Simulation summary

| Crystal | Space group | Theory | Result | measured |
|---|---|---|---|---|
| Ga2Y | P6/mmm | PBEsol | min. optical phonon freq. at Γ (imag. as negative) 44.28 cm^-1; coefficient of linear expansion at 300 K averaged over the three principal axes 12.95 ppm/K; linear thermal expansion coefficient perpendicular to the c axis at 300 K 11.62 ppm/K; α_c at 300 K 15.62 ppm/K; Grüneisen parameter at 300 K 1.509; C_p at 300 K 73.35 J/(mol K) | - |
| MgZnO2 | R3m | PBEsol | min. optical phonon freq. at Γ (imag. as negative) 117.2 cm^-1; coefficient of linear expansion at 300 K averaged over the three principal axes 4.724 ppm/K; Grüneisen parameter at 300 K 0.702; C_p at 300 K 76.80 J/(mol K); third-law entropy at 298.15 K 73.72 J/(mol K) | - |
| L12 Pd3Sn | Pm-3m | PET-OMAD-S (machine-learned potential) | min. optical phonon freq. at Γ (imag. as negative) 114.2 cm^-1; coefficient of linear expansion at 300 K averaged over the three principal axes 12.87 ppm/K; Grüneisen parameter at 300 K 2.469; C_p at 300 K 99.00 J/(mol K); third-law entropy at 298.15 K 152.36 J/(mol K) | linear thermal expansion coefficient 12.8 10⁻⁶/K (293 K) |
| ZnIr2Zr | Fm-3m | PET-OMAD-S (machine-learned potential) | min. optical phonon freq. at Γ (imag. as negative) 147.7 cm^-1; coefficient of linear expansion at 300 K averaged over the three principal axes 8.179 ppm/K; Grüneisen parameter at 300 K 2.027; C_p at 300 K 96.36 J/(mol K); third-law entropy at 298.15 K 139.00 J/(mol K) | - |
| Al2NiMo | Fm-3m | PET-OMAD-S (machine-learned potential) | min. optical phonon freq. at Γ (imag. as negative) 177.2 cm^-1; coefficient of linear expansion at 300 K averaged over the three principal axes 11.57 ppm/K; Grüneisen parameter at 300 K 1.995; C_p at 300 K 91.56 J/(mol K); third-law entropy at 298.15 K 112.36 J/(mol K) | - |
| In3GaN4 | P-4m2 | PBEsol | min. optical phonon freq. at Γ (imag. as negative) 91.13 cm^-1; coefficient of linear expansion at 300 K averaged over the three principal axes 4.035 ppm/K; Grüneisen parameter at 300 K 0.793; C_p at 300 K 154.48 J/(mol K); third-law entropy at 298.15 K 171.36 J/(mol K) | - |
| chalcopyrite CdGeAs2 | I-42d | PET-OMAD-S (machine-learned potential) | min. optical phonon freq. at Γ (imag. as negative) 39.37 cm^-1; coefficient of linear expansion at 300 K averaged over the three principal axes 4.696 ppm/K; Grüneisen parameter at 300 K 0.526; C_p at 300 K 94.56 J/(mol K); third-law entropy at 298.15 K 151.56 J/(mol K) | heat capacity 96 J/(mol K), standard entropy 164.1 J/(mol K) |
| half-Heusler NbRuSb | F-43m | PET-OMAD-S (machine-learned potential) | min. optical phonon freq. at Γ (imag. as negative) 182.5 cm^-1; coefficient of linear expansion at 300 K averaged over the three principal axes 6.818 ppm/K; Grüneisen parameter at 300 K 1.676; C_p at 300 K 71.04 J/(mol K); third-law entropy at 298.15 K 95.31 J/(mol K) | - |
| C15 Ni2La | Fd-3m | PET-OMAD-S (machine-learned potential) | min. optical phonon freq. at Γ (imag. as negative) 97.05 cm^-1; coefficient of linear expansion at 300 K averaged over the three principal axes 15.99 ppm/K; Grüneisen parameter at 300 K 2.099; C_p at 300 K 74.25 J/(mol K); third-law entropy at 298.15 K 118.38 J/(mol K) | Ni2La (phase not stated): heat capacity 77.06 J/(mol K) (298.15 K), standard entropy 121.95 J/(mol K) (298.15 K, heat capacity integration) |
| BaB6 | Pm-3m | PET-OMAD-S (machine-learned potential) | min. optical phonon freq. at Γ (imag. as negative) 242.9 cm^-1; coefficient of linear expansion at 300 K averaged over the three principal axes 1.801 ppm/K; Grüneisen parameter at 300 K 0.377; C_p at 300 K 97.72 J/(mol K); third-law entropy at 298.15 K 76.02 J/(mol K) | linear thermal expansion coefficient 6.8 10⁻⁶/K (CaB6 type, mean value), standard entropy 24.52 cal/(mol K) (298 K) |
| gamma-titanium monoaluminide (TiAl) | P4/mmm | PET-OMAD-S (machine-learned potential) | min. optical phonon freq. at Γ (imag. as negative) 267.6 cm^-1; coefficient of linear expansion at 300 K averaged over the three principal axes 10.40 ppm/K; Grüneisen parameter at 300 K 1.418; C_p at 300 K 45.18 J/(mol K); third-law entropy at 298.15 K 48.20 J/(mol K) | TiAl (δ): standard entropy 52.3 J/(mol K) (298 K); TiAl (L1_0, P4/mmm): linear thermal expansion coefficient 11 10⁻⁶/K |
| cubic plumbous fluoride (PbF2) | - | PET-OMAD-S (machine-learned potential) | min. optical phonon freq. at Γ (imag. as negative) 104.9 cm^-1; coefficient of linear expansion at 300 K averaged over the three principal axes 34.89 ppm/K; Grüneisen parameter at 300 K 3.153; C_p at 300 K 78.24 J/(mol K); third-law entropy at 298.15 K 114.66 J/(mol K) | linear thermal expansion coefficient 29 10⁻⁶/K (β, 300 K), Grüneisen parameter 2.08 (fluorite, thermal expansion data), heat capacity 17.75 cal/(mol K) (β, 298 K), standard entropy 114.43 J/(mol K) (beta) |